{"compound": "Zr6PtCu", "space_group": "Pm-3", "method": "r2SCAN+SOC", "volume of the unit cell (8 atoms) [Å³]": 161.0, "volume per atom [Å³]": 20.12}
{"compound": "W2Mo2Se7Te", "space_group": "Pm", "method": "GFN1-xTB (tight binding)", "unit-cell volume [Å³]": 232.6, "number of formula units Z": 1}